Simulation summary

Within r2SCAN+rVV10 shifted to the HSE06 gap, Cu2MgSnTe4 (I-42m) is found to have a refractive index extrapolated to infinite wavelength of 3.21, an ion-clamped dielectric constant of 10.3, a n at 589 nm of 2.87, a Δn(λ → ∞) of 0.193, a birefringence Δn at 589 nm of 0.287 and a direct absorption edge (α = 1 μm⁻¹) of 0.96 eV.
A (111) slab of beta-brass (CuZn) (Pm-3m) (Zn termination above Cu and, on the other side, Cu termination above Zn) was studied in r2SCAN meta-GGA, where its mean specific surface energy equals 1.65 J/m2 and its mean surface stress (fxx + fyy)/2 (tension positive) equals 1.2 N/m.
Y2Co2AlSn3 (Cm) was studied in r2SCAN meta-GGA, where its orbital-resolved DOS at EF for Y 4d (eV⁻¹ per Y atom) equals 0.31, its orbital-resolved DOS at EF for Co 3d (eV⁻¹ per Co atom) equals 0.46, its orbital-resolved DOS at EF for Al 3p (eV⁻¹ per Al atom) equals 0.12, its orbital-resolved DOS at EF for Sn 5s (eV⁻¹ per Sn atom) equals 0.017 and its orbital-resolved DOS at EF for Sn 5p (eV⁻¹ per Sn atom) equals 0.15.
Within r2SCAN meta-GGA, LaCu2Sn2 (C2/m) is found to have an average net Bader charge per La atom of 1.51 e, an average net Bader charge per Cu atom of -0.39 e and an average net Bader charge per Sn atom of -0.36 e.
Within r2SCAN shifted to the HSE06 gap, Cu3GeO2(PO4)2 (P21/m) is found to have a n (λ = 589 nm, E at 29° to a) of 1.75, a RI at 589 nm (along b) of 1.86 and a refractive index at 589 nm at 43° to the c axis of 1.87.
Within HSE06 hybrid DFT, NiP2TeO8 (P21/m) is found to have a theoretical Eg^dir of 5.03 eV and a theoretical band gap in the presence of spin-orbit coupling of 4.97 eV.
Within r2SCAN+rVV10, C9H11CdClN6O (P-1) is found to have a principal EFG component Vzz at the Cd site of 5.78 ×10²¹ V/m², a ηQ(Cd) of 0.66, a principal EFG component Vzz at the O site of -12.3 ×10²¹ V/m², a ηQ(O) of 0.65, an absolute value of the nuclear quadrupole coupling constant of oxygen of 7.58 MHz and a maximum oxygen nuclear quadrupole resonance (NQR) frequency of 2.13 MHz.
La2Ir4Ge3Sb (P-4m2) was studied in r2SCAN meta-GGA, where its principal EFG component Vzz at the La site equals 5.81 ×10²¹ V/m², its ηQ(La) equals 0.16, its absolute value of the nuclear quadrupole coupling constant of lanthanum equals 28.9 MHz, its maximum lanthanum nuclear quadrupole resonance (NQR) frequency equals 6.18 MHz, its principal EFG component Vzz at the Sb site equals -13.2 ×10²¹ V/m² and its ηQ(Sb) equals 0.00.